Q: What does DFT-r2SCAN give for a dilute solid solution of selenium in hexagonal GaTi3N2 (P63/mmc) (remark: it replaces Ga)?
A: The E_sol at the solubility limit is 1.16 eV and the volume change is -2.2 Å³ per solute atom.